DFT results

DFT (r2SCAN) run on Sm-Pd-In compound Sm₂Pd₂In in P4/mbm, #127 finished: bare plasma frequency ω_pl = 3.69 eV, rms Fermi velocity ⟨v_F²⟩^(1/2) = 4.62 ×10⁵ m/s, resistivity–mean free path product (ρλ) = 18.5 ×10⁻¹⁶ Ω m², minimum plasma frequency = 3.47 eV, ω_p,max = 4.11 eV, electrical resistivity times electron mean free path (ρ·λ) for transport along the best axis = 15.7 ×10⁻¹⁶ Ω m²
DFT (r2SCAN) run on MgPd4Bi in C2/m finished: bare plasma frequency ω_pl = 5.33 eV, rms Fermi velocity ⟨v_F²⟩^(1/2) = 6.37 ×10⁵ m/s, resistivity–mean free path product (ρλ) = 11.8 ×10⁻¹⁶ Ω m², minimum plasma frequency = 4.75 eV, ω_p,max = 5.86 eV, electrical resistivity times electron mean free path (ρ·λ) for transport along the best axis = 10.1 ×10⁻¹⁶ Ω m²
DFT (r2SCAN) run on ordered Hf₀.₇₅Zr₀.₂₅Pt₃ in P4/mmm, #123 finished: bare plasma frequency ω_pl = 2.17 eV, rms Fermi velocity ⟨v_F²⟩^(1/2) = 7.52 ×10⁵ m/s, resistivity–mean free path product (ρλ) = 85.7 ×10⁻¹⁶ Ω m², minimum plasma frequency = 1.93 eV, ω_p,max = 2.28 eV, electrical resistivity times electron mean free path (ρ·λ) for transport along the best axis = 78.0 ×10⁻¹⁶ Ω m²
DFT (r2SCAN) run on Al5Si in P-62m finished: bare plasma frequency ω_pl = 11.46 eV, rms Fermi velocity ⟨v_F²⟩^(1/2) = 14.4 ×10⁵ m/s, resistivity–mean free path product (ρλ) = 5.56 ×10⁻¹⁶ Ω m², minimum plasma frequency = 11.25 eV, ω_p,max = 11.87 eV, electrical resistivity times electron mean free path (ρ·λ) for transport along the best axis = 5.08 ×10⁻¹⁶ Ω m²
DFT (r2SCAN) run on MgTaB4 in Immm finished: bare plasma frequency ω_pl = 5.56 eV, rms Fermi velocity ⟨v_F²⟩^(1/2) = 7.93 ×10⁵ m/s, resistivity–mean free path product (ρλ) = 13.2 ×10⁻¹⁶ Ω m², minimum plasma frequency = 4.14 eV, ω_p,max = 6.38 eV, electrical resistivity times electron mean free path (ρ·λ) for transport along the best axis = 10.1 ×10⁻¹⁶ Ω m²
DFT (r2SCAN) run on LuScCoSi₂ (lutetium scandium cobalt silicide) in C2/m, #12 finished: bare plasma frequency ω_pl = 1.98 eV, rms Fermi velocity ⟨v_F²⟩^(1/2) = 2.41 ×10⁵ m/s, resistivity–mean free path product (ρλ) = 33.6 ×10⁻¹⁶ Ω m², minimum plasma frequency = 1.24 eV, ω_p,max = 2.28 eV, electrical resistivity times electron mean free path (ρ·λ) for transport along the best axis = 25.8 ×10⁻¹⁶ Ω m²
DFT (r2SCAN) run on CaLaPtCu in Amm2 finished: bare plasma frequency ω_pl = 3.64 eV, rms Fermi velocity ⟨v_F²⟩^(1/2) = 4.17 ×10⁵ m/s, resistivity–mean free path product (ρλ) = 17.2 ×10⁻¹⁶ Ω m², minimum plasma frequency = 2.53 eV, ω_p,max = 4.23 eV, electrical resistivity times electron mean free path (ρ·λ) for transport along the best axis = 13.5 ×10⁻¹⁶ Ω m²
DFT (r2SCAN) run on La-Pd-Zn compound La₃Pd₄Zn₂ in C2/m, #12 finished: bare plasma frequency ω_pl = 3.36 eV, rms Fermi velocity ⟨v_F²⟩^(1/2) = 3.88 ×10⁵ m/s, resistivity–mean free path product (ρλ) = 18.4 ×10⁻¹⁶ Ω m², minimum plasma frequency = 2.90 eV, ω_p,max = 3.74 eV, electrical resistivity times electron mean free path (ρ·λ) for transport along the best axis = 15.4 ×10⁻¹⁶ Ω m²
DFT (r2SCAN) run on Pd₆BiTe (palladium bismuth telluride) in P4/mmm, #123 finished: bare plasma frequency ω_pl = 3.40 eV, rms Fermi velocity ⟨v_F²⟩^(1/2) = 2.93 ×10⁵ m/s, resistivity–mean free path product (ρλ) = 14.8 ×10⁻¹⁶ Ω m², minimum plasma frequency = 2.69 eV, ω_p,max = 3.71 eV, electrical resistivity times electron mean free path (ρ·λ) for transport along the best axis = 13.3 ×10⁻¹⁶ Ω m²
DFT (r2SCAN) run on Sr₃ScSn₂O₉ (strontium scandium tin oxide) in P-3m1, #164 finished: bare plasma frequency ω_pl = 1.51 eV, rms Fermi velocity ⟨v_F²⟩^(1/2) = 1.95 ×10⁵ m/s, resistivity–mean free path product (ρλ) = 45.8 ×10⁻¹⁶ Ω m², minimum plasma frequency = 1.43 eV, ω_p,max = 1.54 eV, electrical resistivity times electron mean free path (ρ·λ) for transport along the best axis = 44.3 ×10⁻¹⁶ Ω m²
DFT (r2SCAN) run on SrPd₂Si₂ (strontium palladium silicide) in P4/nmm, #129 finished: bare plasma frequency ω_pl = 5.16 eV, rms Fermi velocity ⟨v_F²⟩^(1/2) = 6.81 ×10⁵ m/s, resistivity–mean free path product (ρλ) = 12.8 ×10⁻¹⁶ Ω m², minimum plasma frequency = 3.42 eV, ω_p,max = 5.84 eV, electrical resistivity times electron mean free path (ρ·λ) for transport along the best axis = 9.74 ×10⁻¹⁶ Ω m²
DFT (r2SCAN) run on Sr-Y-Pd-Al compound SrYPd₂Al₄ in Amm2, #38 finished: bare plasma frequency ω_pl = 3.92 eV, rms Fermi velocity ⟨v_F²⟩^(1/2) = 4.96 ×10⁵ m/s, resistivity–mean free path product (ρλ) = 17.2 ×10⁻¹⁶ Ω m², minimum plasma frequency = 3.38 eV, ω_p,max = 4.69 eV, electrical resistivity times electron mean free path (ρ·λ) for transport along the best axis = 12.5 ×10⁻¹⁶ Ω m²
DFT (r2SCAN) run on Y-Rh-Zn compound Y₂RhZn in P2₁/m, #11 finished: bare plasma frequency ω_pl = 3.51 eV, rms Fermi velocity ⟨v_F²⟩^(1/2) = 3.83 ×10⁵ m/s, resistivity–mean free path product (ρλ) = 16.3 ×10⁻¹⁶ Ω m², minimum plasma frequency = 2.59 eV, ω_p,max = 4.08 eV, electrical resistivity times electron mean free path (ρ·λ) for transport along the best axis = 13.0 ×10⁻¹⁶ Ω m²
DFT (r2SCAN) run on Y₃Pd₂Ga₃Ge (yttrium palladium gallium germanide) in P-62m, #189 finished: bare plasma frequency ω_pl = 3.30 eV, rms Fermi velocity ⟨v_F²⟩^(1/2) = 5.32 ×10⁵ m/s, resistivity–mean free path product (ρλ) = 25.3 ×10⁻¹⁶ Ω m², minimum plasma frequency = 2.81 eV, ω_p,max = 4.10 eV, electrical resistivity times electron mean free path (ρ·λ) for transport along the best axis = 18.4 ×10⁻¹⁶ Ω m²
DFT (r2SCAN) run on CuAu5 in Amm2 finished: bare plasma frequency ω_pl = 8.16 eV, rms Fermi velocity ⟨v_F²⟩^(1/2) = 12.2 ×10⁵ m/s, resistivity–mean free path product (ρλ) = 9.18 ×10⁻¹⁶ Ω m², minimum plasma frequency = 7.79 eV, ω_p,max = 8.41 eV, electrical resistivity times electron mean free path (ρ·λ) for transport along the best axis = 8.56 ×10⁻¹⁶ Ω m²
DFT (r2SCAN) run on Zn-Al compound ZnAl in Cm, #8 finished: bare plasma frequency ω_pl = 10.80 eV, rms Fermi velocity ⟨v_F²⟩^(1/2) = 15.0 ×10⁵ m/s, resistivity–mean free path product (ρλ) = 6.59 ×10⁻¹⁶ Ω m², minimum plasma frequency = 10.49 eV, ω_p,max = 11.09 eV, electrical resistivity times electron mean free path (ρ·λ) for transport along the best axis = 6.36 ×10⁻¹⁶ Ω m²
DFT (r2SCAN) run on Sr-Pt compound Sr₂Pt in P-62m, #189 finished: bare plasma frequency ω_pl = 1.59 eV, rms Fermi velocity ⟨v_F²⟩^(1/2) = 4.03 ×10⁵ m/s, resistivity–mean free path product (ρλ) = 82.3 ×10⁻¹⁶ Ω m², minimum plasma frequency = 1.53 eV, ω_p,max = 1.62 eV, electrical resistivity times electron mean free path (ρ·λ) for transport along the best axis = 81.0 ×10⁻¹⁶ Ω m²
DFT (r2SCAN) run on TaNiPd in Cmcm finished: bare plasma frequency ω_pl = 4.34 eV, rms Fermi velocity ⟨v_F²⟩^(1/2) = 4.11 ×10⁵ m/s, resistivity–mean free path product (ρλ) = 11.1 ×10⁻¹⁶ Ω m², minimum plasma frequency = 2.72 eV, ω_p,max = 5.97 eV, electrical resistivity times electron mean free path (ρ·λ) for transport along the best axis = 5.98 ×10⁻¹⁶ Ω m²
DFT (r2SCAN) run on Sc₂Ni₅AlB₂ (scandium nickel aluminum boride) in P4/mbm, #127 finished: bare plasma frequency ω_pl = 3.91 eV, rms Fermi velocity ⟨v_F²⟩^(1/2) = 3.16 ×10⁵ m/s, resistivity–mean free path product (ρλ) = 11.1 ×10⁻¹⁶ Ω m², minimum plasma frequency = 3.23 eV, ω_p,max = 5.01 eV, electrical resistivity times electron mean free path (ρ·λ) for transport along the best axis = 7.81 ×10⁻¹⁶ Ω m²
DFT (r2SCAN) run on Pt-Cu compound Pt₇Cu₂ in P-31m, #162 finished: bare plasma frequency ω_pl = 5.99 eV, rms Fermi velocity ⟨v_F²⟩^(1/2) = 4.82 ×10⁵ m/s, resistivity–mean free path product (ρλ) = 7.49 ×10⁻¹⁶ Ω m², minimum plasma frequency = 5.48 eV, ω_p,max = 6.23 eV, electrical resistivity times electron mean free path (ρ·λ) for transport along the best axis = 7.22 ×10⁻¹⁶ Ω m²
DFT (r2SCAN) run on Co-Pt compound Co₂Pt in Cmcm, #63 finished: bare plasma frequency ω_pl = 5.35 eV, rms Fermi velocity ⟨v_F²⟩^(1/2) = 5.10 ×10⁵ m/s, resistivity–mean free path product (ρλ) = 11.3 ×10⁻¹⁶ Ω m², minimum plasma frequency = 5.18 eV, ω_p,max = 5.52 eV, electrical resistivity times electron mean free path (ρ·λ) for transport along the best axis = 10.2 ×10⁻¹⁶ Ω m²
DFT (r2SCAN) run on CaCoIrAs2 in I-4m2 finished: bare plasma frequency ω_pl = 2.63 eV, rms Fermi velocity ⟨v_F²⟩^(1/2) = 3.71 ×10⁵ m/s, resistivity–mean free path product (ρλ) = 27.7 ×10⁻¹⁶ Ω m², minimum plasma frequency = 2.47 eV, ω_p,max = 2.93 eV, electrical resistivity times electron mean free path (ρ·λ) for transport along the best axis = 24.0 ×10⁻¹⁶ Ω m²
DFT (r2SCAN) run on La-Ga-Sn compound La₂GaSn₈ in P4/mmm, #123 finished: bare plasma frequency ω_pl = 4.67 eV, rms Fermi velocity ⟨v_F²⟩^(1/2) = 6.63 ×10⁵ m/s, resistivity–mean free path product (ρλ) = 16.9 ×10⁻¹⁶ Ω m², minimum plasma frequency = 3.73 eV, ω_p,max = 5.07 eV, electrical resistivity times electron mean free path (ρ·λ) for transport along the best axis = 14.9 ×10⁻¹⁶ Ω m²
DFT (r2SCAN) run on BaCa₂RuO₅ (barium calcium ruthenium oxide) in Immm, #71 finished: bare plasma frequency ω_pl = 1.82 eV, rms Fermi velocity ⟨v_F²⟩^(1/2) = 4.22 ×10⁵ m/s, resistivity–mean free path product (ρλ) = 62.3 ×10⁻¹⁶ Ω m², minimum plasma frequency = 0.11 eV, ω_p,max = 3.15 eV, electrical resistivity times electron mean free path (ρ·λ) for transport along the best axis = 20.9 ×10⁻¹⁶ Ω m²